zincblende BePo (space group F-43m); r2SCAN meta-GGA; hull distance 0.0 meV per atom; energy of cohesion 3.11 eV atom⁻¹; density 7.16 g/cm3; ΔH_f (incl. SOC) 0.000 eV atom⁻¹; vs observed: density = 7.3 g/cm³ (sphalerite)
RbHI (space group C2/m); r²SCAN+rVV10; hull distance 43 meV per atom; energy of cohesion 2.64 eV atom⁻¹; density 3.09 g/cm3; ΔH_f (incl. SOC) -1.090 eV atom⁻¹
Ce2IrPdGe4 (space group Amm2); r2SCAN meta-GGA; ω_p 2.96 eV; rms Fermi velocity ⟨v_F²⟩^(1/2) 3.32 ×10⁵ m/s; interconnect figure of merit ρλ 20.5 ×10⁻¹⁶ Ω m²; smallest intraband plasma frequency 1.81 eV; largest principal plasma frequency 3.69 eV; figure of merit ρλ along the optimal transport axis 13.3 ×10⁻¹⁶ Ω m²
KBiS2 (10-14) with a NbPd3 (112) overlayer; r²SCAN+rVV10 (remark: this method failed a lab check: work of separation); interfacial work of separation 1.77 J/m2
K2Cu2Cl5 (space group Ima2); r²SCAN+rVV10; V/N 24.4 Å^3/atom
MgTi2O5 (space group C2/c); r2SCAN meta-GGA; electronic part of the relative permittivity (ε_el) 5.12; ionic contribution to the dielectric constant 28.4; refractive index 2.26; optical anisotropy Δn 0.213; sub-bandgap reflectance 0.150; optical polarizability 11.6 Å³ per formula unit; vs observed: MgTi2O5 (Cmcm): refractive index = 2.23 (at 589 nm, greatest principal value)
TiTa2Nb6 (space group C2/m); r2SCAN meta-GGA; minimum Nb–Nb interatomic distance 2.77 Å; Ta–Nb nearest-neighbor distance 2.84 Å; Ti–Nb nearest-neighbor distance 2.85 Å
Mg3Ag3Ga8 (space group Immm); r2SCAN meta-GGA; width of the hyperbolic frequency range 0.00 eV; average interband ε₂ between 800 and 2500 nm 51